DFT results

We ran DFT-PBEsol on the Ba-Sr-Ga compound Ba₂SrGa₂ (P3̄m1, no. 164) and found that its cell volume (5 atoms) is 181.2 Å³ and its volume per atom is 36.24 Å³.
When Ca₂MgZnAs₂Cl₂ (R3m, no. 160) is calculated with DFT-HSE06, the volume of the conventional unit cell (hexagonal axes) is 610.3 Å³, the number of atoms in the cell is 24 and the volume per atom is 25.43 Å³.
We ran DFT-r2SCAN on the Nb-Ni-Al compound Nb₂NiAl₃ (P6₃/mmc, no. 194) and found that its volume of the conventional unit cell (12 atoms) is 177.0 Å³.
When indium hafnium oxide (In₄Hf₃O₁₂) (R3, no. 146) is calculated with DFT-r2SCAN, the unit cell volume (hexagonal axes, 57 atoms) is 694.8 Å³ and the volume per atom is 12.19 Å³.
When paraelectric LiTaO₃ is calculated with r2SCANh, the volume of the unit cell (hexagonal axes, 30 atoms) is 315.9 Å³ and the volume per atom is 10.53 Å³.
We ran DFT-PBE on zirconium hafnium molybdenum silicide (ZrHfMo₂Si₄) (Pmm2, no. 25) and found that its unit cell volume is 132.2 Å³ and its number of atoms in the cell is 8.
When the Nd-Mn-Pt compound Nd₃MnPt₅ (R3̄, no. 148) is calculated with DFT-PBE, the cell volume (hexagonal axes) is 1137 Å³ and the number of formula units Z is 6.
When CaAgSn2 (P4/mmm) is calculated with DFT-r2SCAN, the unit-cell volume is 96.32 Å³ and the number of formula units Z is 1.
We ran DFT-r2SCAN on aluminum hafnium nitride (Al₁₂Hf₃₅N₂₅) (C2/m, no. 12) and found that its volume of the conventional unit cell is 1970 Å³ and its number of formula units Z is 2.
When the Ca-In compound CaIn₃ (Fm3̄m, no. 225) is calculated with DFT-PBEsol, the conventional cell volume (Z = 4) is 416.2 Å³.
When La₄Sn₃GeO₁₄ (R3̄m, no. 166) is calculated with DFT-r2SCAN, the cell volume (hexagonal axes) is 897.6 Å³ and the number of formula units Z is 3.
We ran DFT-r2SCAN on the W-Al-Pt compound W₂AlPt (Pmmm, no. 47) and found that its conventional cell volume is 61.15 Å³ and its number of atoms in the cell is 4.